First-principles data

* La4PtSe2S (P2/m): r2SCAN+rVV10 elastic stiffness C11 107 GPa, elastic stiffness C12 48.3 GPa, elastic stiffness C13 53.1 GPa, elastic stiffness C22 123 GPa, elastic stiffness C23 59.6 GPa, elastic stiffness C33 107 GPa
* Sr6Mg23 (Fm-3m): r2SCAN elastic stiffness C11 47.6 GPa, elastic stiffness C12 21.0 GPa, elastic stiffness C44 25.0 GPa
* intermetallic IrPt₆Zn (C2/m, No. 12): r2SCAN elastic stiffness C44 96.3 GPa, elastic stiffness C55 61.5 GPa, elastic stiffness C66 97.1 GPa, elastic stiffness C15 -8.6 GPa, elastic stiffness C25 -1.5 GPa, elastic stiffness C35 19.2 GPa
* intermetallic YZr₂Co₃ (P4/mmm, No. 123): r2SCAN elastic stiffness C11 214 GPa, elastic stiffness C12 67.6 GPa, elastic stiffness C13 61.1 GPa, elastic stiffness C33 223 GPa, elastic stiffness C44 57.3 GPa, elastic stiffness C66 62.2 GPa